{"compound": "AsHf2Zr", "space_group": "P42/n, no. 86", "system": "(110) surface", "method": "r²SCAN", "remark": "on (110), next to Hf and Zr", "r2SCAN energy of NH3 fragments coadsorbed on neighboring sites [eV]": -3.04}